First-principles data

We ran Boltzmann equation in the hybrid HSE06 on CaNb4O10 [P1] (temperature: 300) and found that its mean lattice thermal conductivity at 300 K by the Boltzmann equation in HSE06 is 3.21 W/(m K), its lattice thermal conductivity in its worst direction at 300 K by the Boltzmann equation in HSE06 is 2.65 W/(m K), its ratio of the best direction's lattice thermal conductivity to the worst's at 300 K by the Boltzmann equation in HSE06 is 1.35, its mean width of the phonons, as a share of their frequency, at 300 K by the Boltzmann equation in HSE06 is 2.49 % and its share of the lattice thermal conductivity that is tunnelling between modes at 300 K by the Boltzmann equation in HSE06 is 16.54 %.
We ran Boltzmann equation in the hybrid HSE06 on InO [I4/mmm] (temperature: 300) and found that its mean lattice thermal conductivity at 300 K by the Boltzmann equation in HSE06 is 22.69 W/(m K), its lattice thermal conductivity in its worst direction at 300 K by the Boltzmann equation in HSE06 is 20.24 W/(m K), its ratio of the best direction's lattice thermal conductivity to the worst's at 300 K by the Boltzmann equation in HSE06 is 1.18, its mean width of the phonons, as a share of their frequency, at 300 K by the Boltzmann equation in HSE06 is 2.08 % and its share of the lattice thermal conductivity that is tunnelling between modes at 300 K by the Boltzmann equation in HSE06 is 1.14 %.